Computed values

| Compound | Space group | Method | Energy width ΔE of the hyperbolic window [eV] | Absorptive part ε2 of the interband dielectric function averaged from 800 to 2500 nm |
|---|---|---|---|---|
| Ca₂NiPt₄Ge₃ | P4̄m2 | DFT (r2SCAN) | 0.00 | 33 |
| Nb₂Fe₃Rh | P6₃/mmc | DFT (r2SCAN) | 0.00 | 67 |
| Ca₂Ni₅Zn₁₂ | R3̄m | DFT (r2SCAN) | 0.00 | 49 |
| YAgZnGa₂ | I4̄m2 | DFT (r2SCAN) | 0.00 | 22 |
| HfPtZn₂ | Cmcm | DFT (r2SCAN) | 0.00 | 40 |
| Ca₄ZnGa | P4/mmm | DFT (r2SCAN) | 0.00 | 31 |
| HfZr₂Pt | P4/mmm | DFT (r2SCAN) | 0.00 | 45 |
| Y6As2TeS3 | C2/m | DFT (r2SCAN) | 0.00 | 17 |
| Sc₅Cu₂Bi | I4/mcm | DFT (r2SCAN) | 0.00 | 36 |
| Sc₂Co₃Sn | P6₃/mmc | DFT (r2SCAN) | 0.00 | 39 |
| Sr₂CaPt₄Sb₃ | P4̄m2 | DFT (r2SCAN) | 0.00 | 21 |
| FeCo₄Zn₂ | Cmmm | DFT (r2SCAN) | 0.00 | 37 |
| Mg₅Pt₆Sn | Cmmm | DFT (r2SCAN) | 0.00 | 27 |
| Sc₆Pt₅Zn | Immm | DFT (r2SCAN) | 0.00 | 34 |
| Sr₂MgAg₃In₄ | P4̄m2 | DFT (r2SCAN) | 0.00 | 28 |
| BaLaS₂ | P6₃/mmc | r²SCAN+rVV10 | 0.00 | 5.5 |